DFT results

With PET-OMat-S (machine-learned potential), we obtain for cadmium(II) oxide (No. 176) a unit cell volume of 246.8 Å³, a number of formula units Z of 6 and a volume per atom of 20.57 Å³.
Calculations on ZrTiRh (No. 74) with r2SCAN yield a cell volume V (12 atoms) of 209.4 Å³.
Calculations on ZrTi3P2Se4 (No. 6) with r²SCAN+D3(BJ) yield a cell volume V (10 atoms) of 197.8 Å³ and a volume per atom of 19.78 Å³.
With r2SCAN, we obtain for scandium monosilicide (No. 71) a unit cell volume of 376.2 Å³, a number of formula units Z of 10 and a volume per atom of 18.81 Å³.